DFT results

* Ba2CaWO6 [C2/m]: GGA-PBEsol volume of the conventional unit cell (Z = 2) 291.1 Å³, volume per atom 14.56 Å³
* MgGeN2 [R-3m]: GGA-PBE volume of the conventional unit cell (hexagonal axes, Z = 3) 116.5 Å³
* TaC2 [P6/mmm]: GGA-PBE volume of the conventional unit cell (3 atoms) 27.68 Å³, volume per atom 9.227 Å³
* B2 PdZr [Pm-3m]: optB88-vdW volume of the conventional unit cell (2 atoms) 37.45 Å³, volume per atom 18.72 Å³
* In4Au4TeSe7 [Pm]: HSE06 volume of the conventional unit cell 487.3 Å³, number of atoms in the cell 16
* CdS [R3m]: HSE06 volume of the conventional unit cell (hexagonal axes) 611.9 Å³, number of atoms in the cell 24
* InZnAsSe [R3m]: optB88-vdW volume of the conventional unit cell (hexagonal axes, Z = 3) 320.1 Å³
* Ge5SSe3Te [I4mm]: GGA-PBEsol volume of the conventional unit cell (20 atoms) 446.1 Å³
* YPt2 [Fd-3m]: r²SCAN volume of the conventional unit cell (24 atoms) 448.7 Å³
* TiScLa2O6 [P4/mmm]: GGA-PBE volume of the conventional unit cell (Z = 1) 129.8 Å³
* Ni4PtMn5Pd4 [Amm2]: r²SCAN (remark: not the ground state) volume of the conventional unit cell 385.5 Å³, number of atoms in the cell 28
* rock-salt KCl [Fm-3m]: PET-OMAD-S (machine-learned potential) volume of the conventional unit cell (Z = 4) 243.2 Å³, volume per atom 30.40 Å³